DFT results

crystal & space group & functional & states at the Fermi level [per eV per atom] \\
\hline
La7Pt3 & P63mc & r2SCAN & 0.99 \\
Ca4AuSn3 & #25 & r2SCAN & 0.58 \\
CaMg5Sn2 & #71 & r2SCAN & 0.33 \\
Pd3Sn2S2 & #199 & r2SCAN & 0.35 \\
La6AgAu & #139 & r2SCAN & 0.92 \\
Pu2RuAg & #123 & r2SCAN & 1.06 \\
IrAgZn2 & Fm-3m & r2SCAN & 0.32 \\
Co3O2F4 & #2 & r2SCAN+U & 0.045 \\
Ac4SbBr5 & #12 & r2SCAN+rVV10 & 0.29 \\
Mg2Ir & #63 & r2SCAN & 0.27 \\
Ni13Ir3 & Amm2 & r2SCAN & 1.18 \\
Cs2LiPuAt6 & #225 & r2SCAN+rVV10 & 1.02 \\
Y5Co2Au2 & #2 & r2SCAN & 0.80 \\
Sr2Rh4Ga3Sn & #115 & r2SCAN & 0.50 \\
Sc6SeS5 & #12 & r2SCAN & 0.47 \\
Ba2Pt6InAs & #166 & r2SCAN & 0.48 \\